Within r2SCAN+rVV10 shifted to the HSE06 gap, PdBaSe2 (Cmcm) is found to have a refractive index n (λ → ∞) of 2.82, a high-frequency dielectric constant of 7.94, a real refractive index (589 nm) of 3.33, a Δn (long-wavelength limit) of 0.465, a birefringence at 589 nm of 1.180 and an optical absorption edge at 1 μm⁻¹ (direct transitions only) of 1.56 eV.

K4MnNp3S8 (R-3m) was studied in r2SCAN+rVV10, where its μ_0M_s equals 0.17 T and its spin polarization ratio at the Fermi level equals 100 %.

Within r2SCAN, NpPaCoS4 (P-1) is found to have an energy above the hull (EAH) of 78 meV/atom, an atomisation energy per atom of 5.51 eV per atom, a mass per unit volume of 7.23 g/cm^3 and a formation energy E_f calculated with spin–orbit coupling (SOC) of -1.591 eV per atom.

RuAl(110) on a tetragonal zirconia-structured HfO2(001) substrate was studied in r2SCAN+rVV10 (remark: this method failed a lab check: a work of adhesion's change between two substrates), where its ideal work of separation equals 1.52 J/m², its adhesion energy W_ad (capped at twice the metal's surface energy) equals 1.52 J/m² and its wetting angle equals 116 deg.

PbMnO4B (Pnma) was studied in r2SCAN+U, where its max. atomic moment equals 3.33 μ_B, its μ_0M_s equals 0.53 T and its magnetic energy difference ΔE = E_other − E_FM (lowest-energy other order) equals 4 meV per magnetic atom.

Within MS0, CsBrF2 (R-3m) (under biaxial strain of +0.75% in the (0001) plane) is found to have an energy difference ΔE with respect to the unstrained lattice of -0.011 meV/atom and an average in-plane stress (tensile positive) of 0.195 GPa.

Within r2SCAN+rVV10 with HSE06 band edges, Cmcm InVO4(010) on P21/c SrNb2O6(101) is found to have a valence band offset ΔE_v (positive if lower in SrNb2O6) of -0.20 eV and a conduction band offset ΔE_c (positive if lower in SrNb2O6) of -0.06 eV.

The (102) surface of MgCdZn2Se4 (I-42m) (ending in MgCdZn2Se4 over MgCdZn2Se4, from the bulk band edges) was studied in r2SCAN+rVV10, where its valence band maximum below the vacuum level equals 6.06 eV.